Q: What does r²SCAN+rVV10 give for Fe3N (P6322)?
A: The unit cell volume is 80.39 Å³ and the number of formula units Z is 2.